Computed values

HoB₄ (P4/mbm) by GGA-PBE -> volume of the unit cell 201.0 Å³, number of formula units Z 4
BePb₃S₄ (R-3m) by GGA-PBEsol -> volume of the unit cell (hexagonal axes) 526.0 Å³, number of atoms in the cell 24
GaAs by PET-OMat-S+D3(BJ) (machine-learned potential) -> volume of the unit cell 183.7 Å³, number of formula units Z 4
CB₄Cl₆O (R3m) by HSE06+D3(BJ) -> volume of the unit cell (hexagonal axes) 779.5 Å³, number of atoms in the cell 36, volume per atom 21.65 Å³